r2SCAN run on Ca3Ce2HfP6 (space group C2/m) finished: conduction-band effective mass = 2.80 m0
r2SCAN+rVV10 run on Sr2MnAu3Sb4 (space group P-4m2) finished: N(E_F) including spin-orbit coupling = 0.15 per eV per atom
r2SCAN run on Ta2VMn3 (space group P4/mmm) finished: Ta-site V_zz = 1.37 ×10²¹ V/m², asymmetry parameter η of the Ta EFG tensor = 0.00, abs(C_Q) for Ta = 105 MHz, highest Ta NQR frequency = 22.5 MHz, V-site V_zz = -1.15 ×10²¹ V/m², asymmetry parameter η of the V EFG tensor = 0.00
r2SCAN+U and HSE06 run on MgZnNiTi₃O₉ (space group P3) finished: highest infrared-active longitudinal optical mode frequency = 801 cm⁻¹
r2SCAN run on YMg12 (space group I4/mmm) finished: product of resistivity and electron mean free path along the least favourable axis = 22.2 ×10⁻¹⁶ Ω m²
r2SCAN run on Ca2Si9B36C (space group Cm), at 300 K finished: median mean free path of heat carriers = 280 nm, median group speed of heat-conducting phonon modes = 6.3 km s⁻¹, median phonon scattering time for heat-carrying modes = 39 ps
r2SCAN+rVV10 run on Y₄SbSe₃ (space group Cmmm) finished: real permittivity ε′ at 633 nm = -0.24, imaginary part of the dielectric function at 633 nm = 3.1
r2SCAN run on LaNiIr₂ (space group R3̄m) finished: real permittivity ε′ at 633 nm = -9.1, imaginary part of the dielectric function at 633 nm = 32
HSE06+SOC run on Pb₂CdO₂Cl₂ (space group C2/m), electron carriers finished: thermopower at 900 K for a doping level of 1e+18 cm⁻³ = -617 μV/K, thermopower at 900 K for a doping level of 1e+19 cm⁻³ = -419 μV/K, thermopower at 900 K for a doping level of 1e+20 cm⁻³ = -226 μV/K, thermopower at 900 K for a doping level of 1e+21 cm⁻³ = -69 μV/K
r2SCAN+rVV10 run on C₁₈H₁₂B₂O₄ (space group P2₁2₁2) finished: nearest-neighbour C–H distance = 1.08 Å, nearest-neighbour C–O distance = 1.37 Å, C–C nearest-neighbor distance = 1.38 Å, nearest-neighbour B–O distance = 1.39 Å
r2SCAN run on BaLa₅Ag₆ (space group Cmmm) finished: interband ε_2 at 0.5 eV = 41, interband ε_2 at 0.75 eV = 25, interband ε_2 at 1 eV = 20, interband ε_2 at 1.25 eV = 15, interband ε_2 at 1.5 eV = 12, interband ε_2 at 2 eV = 12
r2SCAN with HSE06 band edges run on Ca₄SiN₄ (space group P2₁/c), interstitial N, optimal growth conditions for forming the defect (remark: further charges may be stable) finished: formation energy for E_F in the middle of the band gap = 1.66 eV
HSE06 run on Zn3Ge5 (space group R-3m) (remark: doubtful) finished: density of states within about 0.2 eV of the Fermi energy = 0.381 states/eV per atom
r2SCAN run on SmYO2S (space group P3m1) (remark: 4f levels left out) finished: energy above the convex hull = 6 meV atom⁻¹, volumetric mass density = 5.89 g cm⁻³
r2SCAN run on CsRhSe2 (space group P-3m1) finished: volumetric mass density = 6.318 g cm⁻³, mean nearest-neighbour distance = 2.797 Å, length of lattice vector a = 3.887 Å, unit-cell parameter c = 7.910 Å, Cs-site bond length averaged over the 8 nearest neighbours = 3.636 Å
r2SCAN+SOC run on VCr₃ (space group P4/mmm) finished: anisotropy constant K = 0.077 MJ/m³, magnetic anisotropy energy (MAE) = 0.0062 meV per magnetic atom, spin magnetization μ₀M = 0.13 T
r2SCAN run on La₄RhIn (space group C2/c), Cd-for-In substitution, 1/4 substitution finished: length of lattice vector a = 9.023 Å, b = 14.57 Å, unit-cell parameter c = 6.267 Å, average of the 10 shortest interatomic distances from the doping site = 3.505 Å, change in average atomic volume = -0.238 %
r2SCAN run on MgZrN₂ (space group R3̄m) finished: vibrational free energy F_vib at T = 50 K = 68 meV atom⁻¹, vibrational free energy F_vib at T = 100 K = 67 meV atom⁻¹, vibrational free energy F_vib at T = 200 K = 61 meV atom⁻¹, vibrational free energy F_vib at T = 298 K = 47 meV atom⁻¹, vibrational free energy F_vib at T = 600 K = -31 meV atom⁻¹, vibrational free energy F_vib at T = 1000 K = -191 meV atom⁻¹
PBEsol run on AgYAl4 (space group Immm) finished: incompressibility = 71 GPa
r2SCAN run on MgAl₂SiN₄ (space group I4̄2m) finished: incompressibility = 202 GPa
r2SCAN run on Sr₅Ag₂ (space group C2/c) finished: nearest-neighbour Sr–Ag distance = 3.25 Å
r2SCAN+U run on SrVSi2O7 (space group Cmcm) finished: Néel temperature T_N = 0.60 K, mean-field critical temperature = 6.3 K, Θ_CW = -6.2 K
SOGGA run on CuB₂C₈N₈ (space group C2/m) finished: max. atomic spin moment m_s = 0.663 Bohr magnetons
r2SCAN with HSE06 band edges run on Ag₂MgSiSe₃S (space group Cm), F-for-Se substitution, Wyckoff position 4b at (0.11, 0.23, 0.71), most favourable chemical potential limit for the defect finished: formation energy for E_F in the middle of the band gap = 1.71 eV